Calculated properties

## Ca2AgTaO6 (P21/m)
first-order quasi-harmonic phonons in HSE06 (with r2SCAN's k-mesh correction) results
Reuss bulk modulus at 300 K by HSE06: 98.9 GPa
mean linear thermal expansion from 300 to 1000 K by HSE06: 9.0 10⁻⁶/K
mean linear thermal expansion at 300 K by HSE06: 7.7 10⁻⁶/K
mean Grüneisen parameter at 300 K by HSE06: 0.92
heat capacity at constant pressure at 300 K by HSE06: 198 J/(mol K)
thermal pressure coefficient at 300 K by HSE06: 2.32 MPa/K

## defect chalcopyrite HgGa2Te4 (I-4)
first-order quasi-harmonic phonons in HSE06 (with r2SCAN's k-mesh correction) results
Reuss bulk modulus at 300 K by HSE06: 27.8 GPa
mean linear thermal expansion from 300 to 1000 K by HSE06: 10.6 10⁻⁶/K
mean linear thermal expansion at 300 K by HSE06: 10.3 10⁻⁶/K
mean Grüneisen parameter at 300 K by HSE06: 0.72
heat capacity at constant pressure at 300 K by HSE06: 170.1 J/(mol K)
thermal pressure coefficient at 300 K by HSE06: 0.88 MPa/K